Task: estimate the DFT (r2SCAN) result for La8In2Al (C2/m).
Answer: ρλ figure of merit along the worst transport axis 32.7 ×10⁻¹⁶ Ω m² and transport spin polarisation 1 %

Q: What does DFT (r2SCAN) give for LaYAu2Si2 (P-3m1)?
A: The ρλ figure of merit along the worst transport axis is 59.4 ×10⁻¹⁶ Ω m².

Q: What does DFT (r2SCAN) give for orthorhombic Sc7Pt2Te2 (No. 44)?
A: The ρλ figure of merit along the worst transport axis is 207 ×10⁻¹⁶ Ω m² and the transport spin polarisation is 17 %.

Q: What does DFT (r2SCAN) give for Nb10Mo (C2/m)?
A: The ρλ figure of merit along the worst transport axis is 6.96 ×10⁻¹⁶ Ω m².

Q: What does DFT (r2SCAN) give for rhombohedral ordered MnCo2Ge0.75Si0.25 (No. 166)?
A: The ρλ figure of merit along the worst transport axis is 16.5 ×10⁻¹⁶ Ω m² and the transport spin polarisation is 99 %.

Q: What does DFT (r2SCAN) give for orthorhombic Au2AlSn2 (No. 36)?
A: The ρλ figure of merit along the worst transport axis is 53.8 ×10⁻¹⁶ Ω m².

Q: What does DFT (r2SCAN) give for orthorhombic BaAg3Ga (No. 42)?
A: The ρλ figure of merit along the worst transport axis is 27.5 ×10⁻¹⁶ Ω m².

Q: What does DFT (r2SCAN) give for hexagonal La7Y2 (No. 189)?
A: The ρλ figure of merit along the worst transport axis is 42.7 ×10⁻¹⁶ Ω m² and the transport spin polarisation is 13 %.

Q: What does DFT (r2SCAN) give for monoclinic Pd3Sb2Se2 (No. 12)?
A: The ρλ figure of merit along the worst transport axis is 32.6 ×10⁻¹⁶ Ω m².

Task: estimate the DFT (r2SCAN) result for monoclinic Rh2IrTe6 (No. 12).
Answer: ρλ figure of merit along the worst transport axis 190 ×10⁻¹⁶ Ω m²

Q: What does DFT (r2SCAN) give for tetragonal Y2Co4InGe3 (No. 115)?
A: The ρλ figure of merit along the worst transport axis is 47.4 ×10⁻¹⁶ Ω m².

Q: What does DFT (r2SCAN) give for tetragonal Sc4RuCu3 (No. 123)?
A: The ρλ figure of merit along the worst transport axis is 11.0 ×10⁻¹⁶ Ω m².

Task: estimate the DFT (r2SCAN) result for monoclinic Hf2NiRh (No. 11).
Answer: ρλ figure of merit along the worst transport axis 17.8 ×10⁻¹⁶ Ω m²

Task: estimate the DFT (r2SCAN) result for tetragonal CaAu2Si2 (No. 139).
Answer: ρλ figure of merit along the worst transport axis 16.1 ×10⁻¹⁶ Ω m²

Task: estimate the DFT (r2SCAN) result for hexagonal BaAg4Al (No. 187).
Answer: ρλ figure of merit along the worst transport axis 22.9 ×10⁻¹⁶ Ω m²

Task: estimate the DFT (r2SCAN) result for Pd9SnSb2 (P4/mmm).
Answer: ρλ figure of merit along the worst transport axis 24.0 ×10⁻¹⁶ Ω m²